Simulation summary

Task: estimate the DFT (r2SCAN) result for Y3Sc3AsTe5 in Cm, no. 8.
Answer: volume of the conventional unit cell (Z = 2) 645.8 Å³

Q: What does rev-vdW-DF2 give for hexagonal TaSi2?
A: The volume of the unit cell (Z = 3) is 131.2 Å³ and the volume per atom is 14.58 Å³.